DFT results

Compound, Space group, Theory, μ_0M [T]
monoclinic CaV3O(PO4)3, P21, r2SCAN+U, 0.29